Calculated properties

| formula | symmetry | theory | remark | result |
|---|---|---|---|---|
| Hf4Ag3PdCu4 | Amm2 | r²SCAN | - | unit cell volume 395.3 Å³; number of formula units Z 2; volume per atom 16.47 Å³ |
| VMo3Se8 | Imm2 | GFN1-xTB (tight binding) | doubtful: it relaxed to a cell whose proportions differ from the given one's by over 8% | unit cell volume (Z = 2) 456.5 Å³ |
| SrAgBi | F-43m | PBEsol | - | unit cell volume 353.2 Å³; number of formula units Z 4 |
| Zn2AlCr3S8 | R-3m | PET-OMat-S (machine-learned potential) | - | unit cell volume (hexagonal axes, Z = 3) 759.9 Å³; volume per atom 18.09 Å³ |
| Ba2CaSe3 | P-3m1 | SevenNet-0+D3(BJ) (machine-learned potential) | - | unit cell volume 192.2 Å³; number of formula units Z 1 |
| Sc2ZrN3 | P-3m1 | rMS-RPBEl | - | unit cell volume (6 atoms) 70.82 Å³; volume per atom 11.80 Å³ |
| RbTl2Cr3O12 | C2/m | r²SCAN+rVV10 | - | unit cell volume (72 atoms) 1167 Å³ |
| K2SrNpTe4 | P2/m | r²SCAN+rVV10 | - | unit cell volume (8 atoms) 299.8 Å³ |
| β-Ti3Au | Pm-3n | rVV10 | - | unit cell volume 135.0 Å³; number of atoms in the cell 8 |
| Te2SO7 | Pmn21 | r²SCAN | - | unit cell volume (Z = 2) 286.2 Å³ |
| NaLiPb2F6 | P3 | r²SCAN+rVV10 | - | unit cell volume 141.5 Å³; number of formula units Z 1 |
| LaPd4Zn | F-43m | r²SCAN+D3(BJ) | - | unit cell volume (Z = 4) 427.7 Å³ |
| ZnSn3 | P63/mmc | r²SCAN | - | unit cell volume 195.8 Å³; number of atoms in the cell 8 |
| NaAgLu2O4 | I-4m2 | AM05 | - | unit cell volume (16 atoms) 212.4 Å³ |
| YRu2GeP | I4mm | r²SCAN | - | unit cell volume (Z = 2) 165.5 Å³ |
| Ni3RuSi8 | Pm-3m | PBE | - | unit cell volume 165.8 Å³; number of atoms in the cell 12; volume per atom 13.82 Å³ |